NaMg2AlS4 in I-4
functional: AFQMC on cohesion (against r2SCAN+rVV10)
cohesive energy correction ΔE_coh from AFQMC: -0.06 eV per atom